DFT results

YPtSn3 (Cmmm) / DFT-r2SCAN / states at Fermi level with spin-orbit coupling 0.27 per eV per atom
Au5Ga2Sb2 (P-1) / DFT-r2SCAN / states at Fermi level with spin-orbit coupling 0.35 per eV per atom
ZnAuZrHf (Amm2) / DFT-r2SCAN / states at Fermi level with spin-orbit coupling 0.83 per eV per atom
CaAuSn (F-43m) / DFT-r2SCAN / states at Fermi level with spin-orbit coupling 0.63 per eV per atom
Ga3Au2Mg4 (P-1) / DFT-r2SCAN / states at Fermi level with spin-orbit coupling 0.27 per eV per atom
UNiSrS4 (P21/m) / DFT-r2SCAN / states at Fermi level with spin-orbit coupling 0.54 per eV per atom
Cs3Ag2PbF9 (P-3m1) / DFT-r2SCAN / states at Fermi level with spin-orbit coupling 0.27 per eV per atom
Bi4Ba2Sb (I4/mmm) / r2SCAN+rVV10 / states at Fermi level with spin-orbit coupling 0.62 per eV per atom
Fe8Mo3Ta (P3m1) / DFT-r2SCAN / states at Fermi level with spin-orbit coupling 0.59 per eV per atom
Sn2Zn3Ni2 (P63/mmc) / DFT-r2SCAN / states at Fermi level with spin-orbit coupling 0.28 per eV per atom
Pt2Ni6Sb (P-1) / DFT-r2SCAN / states at Fermi level with spin-orbit coupling 1.01 per eV per atom
Sn3Ni4MgY2 (P-4m2) / DFT-r2SCAN / states at Fermi level with spin-orbit coupling 0.63 per eV per atom
NbHfY2N4 (P2/m) / DFT-r2SCAN / states at Fermi level with spin-orbit coupling 0.32 per eV per atom / cohesive energy with spin-orbit coupling 6.72 eV/atom
NbIrSi (Pnma) / DFT-r2SCAN / states at Fermi level with spin-orbit coupling 0.20 per eV per atom / cohesive energy with spin-orbit coupling 6.72 eV/atom
Au2YSi (Pnma) / DFT-r2SCAN / states at Fermi level with spin-orbit coupling 0.30 per eV per atom
SnGa5Ag (P4/mmm) / DFT-r2SCAN / states at Fermi level with spin-orbit coupling 0.42 per eV per atom
W4NbTa5 (P4/mmm) / DFT-r2SCAN / states at Fermi level with spin-orbit coupling 0.88 per eV per atom / cohesive energy with spin-orbit coupling 7.51 eV/atom
CaMgAuGa (Amm2) / DFT-r2SCAN / states at Fermi level with spin-orbit coupling 0.36 per eV per atom
Ru4V3Ta (R-3m) / DFT-r2SCAN / states at Fermi level with spin-orbit coupling 0.79 per eV per atom / cohesive energy with spin-orbit coupling 6.05 eV/atom
PtIrMo2 (Pmmm) / DFT-r2SCAN / states at Fermi level with spin-orbit coupling 0.68 per eV per atom
PtCa2Ge2 (P4/mbm) / DFT-r2SCAN / states at Fermi level with spin-orbit coupling 0.25 per eV per atom
Ir4MnNb3 (Pmma) / DFT-r2SCAN / states at Fermi level with spin-orbit coupling 0.66 per eV per atom / cohesive energy with spin-orbit coupling 6.52 eV/atom
Pt7ScSi2 (I4/mmm) / DFT-r2SCAN / states at Fermi level with spin-orbit coupling 0.26 per eV per atom / cohesive energy with spin-orbit coupling 5.84 eV/atom
Ti8BiO7 (Cmmm) / DFT-r2SCAN / states at Fermi level with spin-orbit coupling 0.45 per eV per atom
PtThSi (I41md) / DFT-r2SCAN / states at Fermi level with spin-orbit coupling 0.71 per eV per atom
Y8NiSn2 (C2/m) / DFT-r2SCAN / states at Fermi level with spin-orbit coupling 0.78 per eV per atom
RuVTa2 (P4/mmm) / DFT-r2SCAN / states at Fermi level with spin-orbit coupling 0.50 per eV per atom / cohesive energy with spin-orbit coupling 6.79 eV/atom
NiCo2Ta (R-3m) / DFT-r2SCAN / states at Fermi level with spin-orbit coupling 0.45 per eV per atom / cohesive energy with spin-orbit coupling 5.52 eV/atom
TaMgCa2O6 (P21/c) / DFT-r2SCAN / states at Fermi level with spin-orbit coupling 0.60 per eV per atom / cohesive energy with spin-orbit coupling 6.04 eV/atom
OsPuRbO6 (Imma) / DFT-r2SCAN / states at Fermi level with spin-orbit coupling 0.20 per eV per atom
Ba6Pt3Ag (P21/m) / DFT-r2SCAN / states at Fermi level with spin-orbit coupling 0.64 per eV per atom
Pd2AgTe2 (C2/m) / DFT-r2SCAN / states at Fermi level with spin-orbit coupling 0.70 per eV per atom